Calculated properties

crystal  symmetry  system  theory  remark  result  expt.
tetragonal PbCa2NP  P4/mmm  -  RPA@r2SCAN  -  heat of formation -0.5 eV atom⁻¹  -
tetragonal Sc-Ag compound Sc2Ag3  I4/mmm  -  r²SCAN  -  B_0 94 GPa  -
Ge2SeS3  P42/nmc  S vacancy  the study of a defect in HSE06 (with r2SCAN+rVV10's lattice and size correction)  -  HSE06 defect acceptor level above the VBM 2.14 eV; ΔE between deepest V_S level and nearest band edge (HSE06) 0.09 eV  -
KH4C2PO6  P21  -  r²SCAN  -  band center of the strongest IR absorption 2454 cm⁻¹; highest infrared intensity among the vibrational modes 4427 km/mol; sum of infrared (IR) band intensities 13988 km/mol; maximum polar LO phonon wavenumber 3113 cm⁻¹  -
tetragonal magnesium lanthanum silicide (Mg4LaSi3)  P4/mmm  -  mBEEF  -  heat of formation -0.3 eV atom⁻¹  -
tetragonal barium copper oxide (BaCu2O2)  I4_1/amd  Cu_i defect, Δμ at the growth limit of lowest defect ΔH_f  r2SCAN with HSE06 band edges  -  formation energy with the Fermi level at midgap 1.63 eV  -
hexagonal zirconium rhenium silicide (ZrReSi)  P-62m  -  r²SCAN  -  first-neighbor distance r(Re–Si) 2.46 Å; first-neighbor distance r(Zr–Si) 2.73 Å  -
triclinic actinium nickel neptunium oxide (Ac2NiNpO8)  P-1  -  r2SCAN+U  -  Np 6d electron count per atom (filled states) 1.6; mean energy of the filled neptunium 6d states measured from the valence band edge -3.92 eV; Np 5f electron count per atom (filled states) 3.5; mean energy of the filled neptunium 5f states measured from the valence band edge -2.45 eV; O 2p electron count per atom (filled states) 4.6; mean energy of the filled oxygen 2p states measured from the valence band edge -2.36 eV  -
SrNiRu2O8  C2/m  -  r2SCAN+U shifted to the HSE06 gap  -  theoretical onset energy in excess of the band gap E_g 0.23 eV; direct optical absorption onset E_onset at 10 μm⁻¹ 2.93 eV; direct contribution to the absorption coefficient at 589 nm 0.00 per μm; theoretical maximum power conversion efficiency of a 0.5 μm thick solar cell from direct absorption 12.6 %  -
monoclinic strontium magnesium aluminum nitride (SrMg2Al2N4)  Cm  -  r2SCANh  -  theoretical band-gap energy 3.8 eV  -
RbYI4  C2/c  -  r2SCAN+rVV10  -  first-neighbor distance r(Y–I) 2.95 Å; first-neighbor distance r(Rb–I) 3.57 Å  -
monoclinic tin sulfide (Sn5S7)  C2/m  -  r2SCAN+rVV10  -  V/N 24 A^3/atom  -
FeCoNiIr  Pmmm  -  r²SCAN  -  electric field gradient V_zz at Ni -1.34 ×10²¹ V/m²; abs(C_Q) for Ni 5.23 MHz; highest Ni NQR frequency 2.62 MHz  -
tetragonal Hf-Ag-Ga compound HfAgGa2  P4/mmm  -  r²SCAN  -  orbital-resolved DOS at E_F for Hf 5d (eV⁻¹ per Hf atom) 0.68; orbital-resolved DOS at E_F for Ag 4d (eV⁻¹ per Ag atom) 0.071; orbital-resolved DOS at E_F for Ga 4s (eV⁻¹ per Ga atom) 0.020; orbital-resolved DOS at E_F for Ga 4p (eV⁻¹ per Ga atom) 0.16  -
Ca2MgSbN  P4/mmm  -  HSE06+SOC  -  S_undoped(300 K) with DOS scattering -45 uV/K; S_undoped(600 K) with DOS scattering -44 uV/K; S_undoped(900 K) with DOS scattering -41 uV/K  -
baddeleyite-type titanium(IV) oxide  -  +4.5% [100]/[010] shear strain  DD-r2SCANH  -  theoretical minimum direct band gap 4.086 eV  unstrained TiO2 (anatase, I41/amd): smallest direct gap 3.5 eV
orthorhombic Cr-Pd compound CrPd2  Fmmm  -  PBEsol  -  longitudinal wave speed c_L in a polycrystal 5.381 km s⁻¹; shear sound speed (polycrystalline) 2.929 km s⁻¹; Debye temperature from elastic constants 405.5 K  -
trigonal Ga5AlN2P4  P3m1  (11-20) in-plane biaxial strain of +0.8%  r²SCAN  -  lattice strain perpendicular to the (11-20) planes -0.585 %  -
orthorhombic rubidium actinium fluoride (Rb2AcF6)  Immm  -  r²SCAN  -  V/N 21 A^3/atom  -
Ca4Hf3O10  I4/mmm  -  PBE0  -  theoretical band-gap energy 5.9 eV  -
orthorhombic barium yttrium indium sulfide (Ba2YInS5)  Cmc2_1  p-type carriers  HSE06+SOC  -  Seebeck coefficient at 300 K and a carrier concentration of 1e+18 cm⁻³ 529 uV/K; Seebeck coefficient at 300 K and a carrier concentration of 1e+19 cm⁻³ 335 uV/K; Seebeck coefficient at 300 K and a carrier concentration of 1e+20 cm⁻³ 165 uV/K; Seebeck coefficient at 300 K and a carrier concentration of 1e+21 cm⁻³ 67 uV/K  -
tetragonal U-Pd-Ga compound UPdGa5  P4/mmm  -  r²SCAN  -  density of electronic states at ε_F 0.42 per eV per atom  -
Ba4Sn2Bi5  P2/m  -  r2SCAN+rVV10  -  electronic density of states N(E_F) with SO coupling 0.40 per eV per atom  -
Ba2Bi2O2Te3  C2/m  -  r²SCAN  -  theoretical band-gap energy 1.5 eV  -
monoclinic lanthanum tin phosphide (La4Sn2P)  C2/m  -  r²SCAN  -  magnetization 0.076 T; spin polarization at the Fermi level 1 %  -
trigonal Eu2ZnVO2S2  P3m1  -  HSE06  -  theoretical band-gap energy 1.0 eV  -
cubic indium tin oxide (In2Sn2O7)  Fd-3m  -  r²SCAN  -  Sn 5p electron count per atom (filled states) 0.9; mean energy of the filled tin 5p states measured from the valence band edge -3.80 eV; O 2p electron count per atom (filled states) 5.0; mean energy of the filled oxygen 2p states measured from the valence band edge -2.48 eV  -
monoclinic Ba2GeAs2  P2_1/c  calculated at 600 K  r2SCAN+rVV10  -  phonon thermal conductivity 0.94 W/m·K; lattice thermal conductivity without isotope scattering 0.94 W/m·K; κ_lat (grain size 100 nm) 0.78 W/m·K; phonon thermal diffusivity 0.71 mm²/s; volumetric heat capacity at constant volume 1.32 MJ/(m³ K); mode-heat-capacity-weighted average anharmonic linewidth as a percentage of frequency 3.2  -
tetragonal Ta-W-Rh compound Ta2WRh9  P4/mmm  -  r²SCAN  -  unscreened Drude plasma energy 5.23 eV; minimum unscreened plasma energy over polarizations 4.98 eV; lowest plasmon frequency 10.01 eV; fraction of incident sunlight absorbed by an opaque specimen 37 %; daylight transmission at 10 nm thickness 8 %; spectral extent of optical hyperbolicity 0.00 eV  -
orthorhombic BaZrS3 (barium zirconium trisulfide)  Cmmm  -  LDA  doubtful: it includes the strain energy of another functional's geometry  heat of formation -1.9 eV atom⁻¹  -
monoclinic cesium americium oxide (Cs4AmO4)  C2/m  -  r2SCAN shifted to the HSE06 gap  -  theoretical onset energy in excess of the band gap E_g 0.01 eV; direct optical absorption onset E_onset at 10 μm⁻¹ 3.56 eV; direct contribution to the absorption coefficient at 589 nm 1.1 per μm; theoretical maximum power conversion efficiency of a 0.5 μm thick solar cell from direct absorption 21.7 %  -
Fe8Ge  I4/mmm  -  PBEsol+DMFT at 600 K with a fixed double counting  -  minimum of the magnetic-ion character at the VBM and at the CBM (DMFT, 0 if gapless or if the gap is set by a wide band) 0.00 %  -